Computed values

We ran r2SCAN on Y8C3Te2 (space group C2/m) and found that its energy above hull is 88 meV/atom, its cohesive energy is 5.35 eV/atom, its states at Fermi level is 0.56 per eV per atom, its unenhanced Sommerfeld coefficient is 17.2 mJ/(mol K²), its density is 4.92 g/cm³ and its formation energy with spin-orbit coupling is -0.702 eV/atom.